DFT results

| Crystal | Space group | Theory | Theoretical energy gap [eV] |
|---|---|---|---|
| CrFe2O5 | #15 | HSE | 2.0 |